Calculations on Mg4ZnO5 (C2/c) with r²SCAN+U, scaled to measurement yield a Mn²⁺ emission energy (r2SCAN+U) of 1.68 eV.
With r²SCAN+U, scaled to measurement, we obtain for Ca2Pb2Mg2WTeO12 (P1) a Mn²⁺ emission energy (r2SCAN+U) of 2.00 eV.
With r²SCAN+U, scaled to measurement, we obtain for CaSnF6 (R-3, no. 148) a Mn²⁺ emission energy (r2SCAN+U) of 2.27 eV.
With r²SCAN+U, scaled to measurement, we obtain for CaPbZnGa2GeO8 (Pc, no. 7) a Mn²⁺ emission energy (r2SCAN+U) of 2.21 eV.